Simulation summary

formula, symmetry, theory, result
rhombohedral Yb(OH)3, R-3, r²SCAN shifted to the HSE06 gap, long-wavelength limit of the optical refractive index n∞ 1.59; optical permittivity ε_opt 2.53; refractive index at 589 nm 1.60; birefringence in the long-wavelength limit 0.001; double refraction for 589 nm light 0.001; V-number 74
orthorhombic CaV2O5, Cmcm, r²SCAN+U shifted to the HSE06 gap, long-wavelength limit of the optical refractive index n∞ 1.87; optical permittivity ε_opt 3.50; refractive index at 589 nm 1.91; birefringence in the long-wavelength limit 0.189; double refraction for 589 nm light 0.192; V-number 29
LaAgZnAs2, P3m1, r²SCAN shifted to the HSE06 gap, long-wavelength limit of the optical refractive index n∞ 3.93; optical permittivity ε_opt 15.5; refractive index at 589 nm 4.70; birefringence in the long-wavelength limit 0.099; double refraction for 589 nm light 0.131; direct absorption onset at α = 1 μm⁻¹ 0.88 eV
C12H17NO2S4, P-1, r²SCAN+rVV10 shifted to the HSE06 gap, long-wavelength limit of the optical refractive index n∞ 1.80; optical permittivity ε_opt 3.25; refractive index at 589 nm 1.84; birefringence in the long-wavelength limit 0.155; double refraction for 589 nm light 0.176; V-number 30
SrFeN3, Cmcm, r²SCAN shifted to the HSE06 gap, long-wavelength limit of the optical refractive index n∞ 3.12; optical permittivity ε_opt 9.73; refractive index at 589 nm 4.10; birefringence in the long-wavelength limit 0.742; double refraction for 589 nm light 2.218; direct absorption onset at α = 1 μm⁻¹ 1.71 eV
monoclinic Ga2SnCl8, C2/m, r²SCAN+rVV10 shifted to the HSE06 gap, long-wavelength limit of the optical refractive index n∞ 1.86; optical permittivity ε_opt 3.46; refractive index at 589 nm 1.91; birefringence in the long-wavelength limit 0.094; double refraction for 589 nm light 0.103; V-number 23
hexagonal Cs2CuH3, P63/mmc, r²SCAN+rVV10 shifted to the HSE06 gap, long-wavelength limit of the optical refractive index n∞ 1.85; optical permittivity ε_opt 3.40; refractive index at 589 nm 1.94; birefringence in the long-wavelength limit 0.017; double refraction for 589 nm light 0.016; V-number 11
TmNiO3 perovskite, P21/c, r²SCAN+U shifted to the HSE06 gap, long-wavelength limit of the optical refractive index n∞ 3.19; optical permittivity ε_opt 10.1; refractive index at 589 nm 2.58; birefringence in the long-wavelength limit 0.176; double refraction for 589 nm light 0.252; direct absorption onset at α = 1 μm⁻¹ 1.39 eV
Rb3ZnCl5, I4/mcm, r²SCAN+rVV10 shifted to the HSE06 gap, long-wavelength limit of the optical refractive index n∞ 1.63; optical permittivity ε_opt 2.67; refractive index at 589 nm 1.65; birefringence in the long-wavelength limit 0.004; double refraction for 589 nm light 0.004; V-number 50
monoclinic C2H3CuN4S, P21/c, r²SCAN+rVV10 shifted to the HSE06 gap, long-wavelength limit of the optical refractive index n∞ 1.95; optical permittivity ε_opt 3.81; refractive index at 589 nm 2.02; birefringence in the long-wavelength limit 0.246; double refraction for 589 nm light 0.278; V-number 19
trigonal KTlHfF6, P-31c, r²SCAN shifted to the HSE06 gap, long-wavelength limit of the optical refractive index n∞ 1.52; optical permittivity ε_opt 2.32; refractive index at 589 nm 1.54; birefringence in the long-wavelength limit 0.009; double refraction for 589 nm light 0.008; V-number 48
Ba2TiS4, P21/c, r²SCAN+rVV10 shifted to the HSE06 gap, long-wavelength limit of the optical refractive index n∞ 2.31; optical permittivity ε_opt 5.32; refractive index at 589 nm 2.45; birefringence in the long-wavelength limit 0.031; double refraction for 589 nm light 0.033; V-number 11
V(CO3)2, C2/c, r²SCAN+U shifted to the HSE06 gap, long-wavelength limit of the optical refractive index n∞ 1.89; optical permittivity ε_opt 3.58; refractive index at 589 nm 1.99; birefringence in the long-wavelength limit 0.378; double refraction for 589 nm light 0.456; direct absorption onset at α = 1 μm⁻¹ 2.74 eV
Tl3PaTe4, Cmmm, r²SCAN+rVV10 shifted to the HSE06 gap, long-wavelength limit of the optical refractive index n∞ 3.26; optical permittivity ε_opt 10.6; refractive index at 589 nm 3.74; birefringence in the long-wavelength limit 0.174; double refraction for 589 nm light 0.576; direct absorption onset at α = 1 μm⁻¹ 1.18 eV
monoclinic GdYO2(OH)2, Pm, r²SCAN shifted to the HSE06 gap, long-wavelength limit of the optical refractive index n∞ 1.85; optical permittivity ε_opt 3.43; refractive index at 589 nm 1.88; birefringence in the long-wavelength limit 0.049; double refraction for 589 nm light 0.051; V-number 49
monoclinic C12H10Br2O6, P21/c, r²SCAN+rVV10 shifted to the HSE06 gap, long-wavelength limit of the optical refractive index n∞ 1.77; optical permittivity ε_opt 3.14; refractive index at 589 nm 1.85; birefringence in the long-wavelength limit 0.325; double refraction for 589 nm light 0.450; V-number 9.9